r2SCAN meta-GGA gives tetragonal CoCeSi (No. 129) a unit cell volume of 111.4 Å³, a number of atoms in the cell of 6 and a volume per atom of 18.56 Å³.